First-principles data

We ran r2SCAN with HSE06's shift on non-crystalline Si0.475C0.163N0.362:H (20 at.% H, ρ = 2.526 g/cm³) (remark: a learned potential made the glass; this method failed a lab check: refractive index) and found that its n(633 nm) is 2.172. When non-crystalline Si0.924C0.076:H (34 at.% H, ρ = 2.059 g/cm³) is calculated with r2SCAN with HSE06's shift (remark: a learned potential made the glass; this method failed a lab check: refractive index), the n(633 nm) is 3.587. We ran r2SCAN with HSE06's shift on non-crystalline Sn-doped In2O3 (16 cation % Sn) (remark: a learned potential made the glass) and found that its n(633 nm) is 2.161. When non-crystalline ZnInWOx (Zn:In:W = 74:13:13) is calculated with r2SCAN with HSE06's shift (remark: a learned potential made the glass), the n(633 nm) is 2.050. We ran r2SCAN with HSE06's shift on non-crystalline Si0.856N0.144:H (10 at.% H, ρ = 2.228 g/cm³) (remark: a learned potential made the glass; this method failed a lab check: refractive index) and found that its n(633 nm) is 3.843. We ran r2SCAN with HSE06's shift on non-crystalline ZnSnGaOx (Zn:Sn:Ga = 53:26:21) (remark: a learned potential made the glass) and found that its n(633 nm) is 2.032. When non-crystalline Zn-Sn-In-O (cation ratio Zn:Sn:In = 39:37:24) is calculated with r2SCAN with HSE06's shift (remark: a learned potential made the glass), the n(633 nm) is 2.110. When amorphous Si51H31N18 at 1.898 g/cm³ is calculated with r2SCAN with HSE06's shift (remark: a learned potential made the glass; this method failed a lab check: refractive index), the n(633 nm) is 2.830. When non-crystalline ZnSnAlOx (Zn:Sn:Al = 65:22:13) is calculated with r2SCAN with HSE06's shift (remark: a learned potential made the glass), the n(633 nm) is 1.992. We ran r2SCAN with HSE06's shift on non-crystalline InSnGaGeOx (In:Sn:Ga:Ge = 45:24:21:10) (remark: a learned potential made the glass) and found that its n(633 nm) is 2.039. We ran r2SCAN with HSE06's shift on non-crystalline Sn-Zn-O (cation ratio Sn:Zn = 50:50) (remark: a learned potential made the glass) and found that its n(633 nm) is 2.072. We ran r2SCAN with HSE06's shift on amorphous Zn56Ga24In10Sn10 oxide (remark: a learned potential made the glass) and found that its n(633 nm) is 2.039.